Sn2Ge3SiN8 (space group R3m), +0.75% uniaxial strain parallel to [0001] / PET-OMat-S (machine-learned potential) / κ_l,avg (300 K): 9.681 W/(m·K) / lattice thermal conductivity perpendicular to the c axis at 300 K: 9.861 W/(m·K) / c-axis lattice thermal conductivity at 300 K: 9.320 W/(m·K) / isotopically pure lattice thermal conductivity κ_pure at 300 K, averaged over x, y and z: 9.978 W/(m·K)
Ta2AlScO8 (space group P2/m) / r2SCAN (remark: doubtful: two programs disagree under PBEsol) / κ_l,avg (300 K): 11.69 W/(m·K) / isotopically pure lattice thermal conductivity κ_pure at 300 K, averaged over x, y and z: 11.69 W/(m·K)